Calculated properties

Ta4Nb3Pt (space group P4/mmm); DFT (r2SCAN); reflectivity (450 nm): 56 %; reflectivity (550 nm): 61 %; reflectivity (633 nm): 62 %; reflectivity (650 nm): 62 %
Tm5In3 (space group P63/mcm, No. 193); DFT (r2SCAN); g(EF): 1.09 per eV per atom
ordered CdTe0.2S0.8 (space group P3m1, No. 156); r2SCAN+rVV10; effective mass of electrons in the (001) plane: 0.15 m_e; electron effective mass along c: 0.18 m_e
CaIr2Al9 (space group I41/amd); DFT (r2SCAN); computed fundamental gap including spin–orbit effects: 0.00 eV
VFe2Pt8 (space group C2/m, No. 12); DFT (r2SCAN); ρλ along the worst axis: 19.7 ×10⁻¹⁶ Ω m²; spin polarization of the current: 14 %
β-Al2TiO5 (space group Cmcm); SCAN+rVV10; cell volume per atom: 10.1 Å³/atom
NiAl5 (110) (space group P4/mmm, No. 123), slab thickness = 9.9 Å; r2SCAN+rVV10; N(E) within ~0.2 eV of EF: 0.388 states/eV per atom
CsSrI3 (space group Pnma, No. 62); DFT (r2SCAN); computed Eg: 4.03 eV
Sr2Ir (space group I4/mcm); DFT (LDA); bulk modulus: 50 GPa
Ba3Sc4O9 (01-12) (space group R-3, No. 148), terminated by a half-occupied layer of BaO, with O beneath; DFT (r2SCAN); out-of-plane displacement of outer oxygen atoms (positive away from the slab centre): 0.06 angstrom; out-of-plane displacement of outer barium atoms (positive away from the slab centre): -0.20 angstrom
Ba2ScPaS6 (space group P21/c, No. 14); r2SCAN+rVV10 shifted to the HSE06 gap; energy at which direct absorption first reaches 1 per micrometre: 3.12 eV; computed offset of the absorption onset above the band gap: 0.25 eV; energy at which direct absorption first reaches 10 per micrometre: 3.21 eV; α at 589 nm (direct transitions only): 0.00 per μm; ideal solar cell efficiency for a 0.5 μm thick absorber with direct absorption only: 3.2 %
LaCoSi (space group P4/nmm); DFT (r2SCAN); G: 35 GPa; modulus of elasticity: 84 GPa
Ba2Pt7O18 (space group P-1); DFT (r2SCAN); EFG Vzz (Ba): 3.99 ×10²¹ V/m²; (Vxx − Vyy)/Vzz at the Ba site: 0.56; Ba NQCC (absolute value): 22.8 MHz; highest ν_NQR(Ba): 12.0 MHz
BaSb2F12 (001) (space group P-1, No. 2), F-terminated, with F and F beneath; r2SCAN+rVV10; out-of-plane displacement of outer fluorine atoms (positive away from the slab centre): 0.00 angstrom
ordered Ba1.5Ca0.5Pb (space group Ibam, No. 72); DFT (r2SCAN); energy above the convex hull: 56 meV per atom; cohesive energy Ec: 3.01 eV per atom; ρ: 5.45 g cm⁻³; formation energy with SOC: -0.728 eV per atom
NbMnPd6 (space group P4/mmm, No. 123); DFT (r2SCAN); γ (most stable face and termination): 1.55 J/m2; electron work function for the energetically most favorable surface orientation and termination: 4.37 eV